Calculated properties

| crystal | symmetry | functional | result |
|---|---|---|---|
| DyLaCr10 | Immm | DFT (PBE) | volume of the unit cell 390.7 Å³; number of atoms in the cell 24 |
| RbNbS2 | P-6m2 | MACE-MPA-0+D3(BJ) (machine-learned potential) | volume of the unit cell 83.81 Å³; number of formula units Z 1 |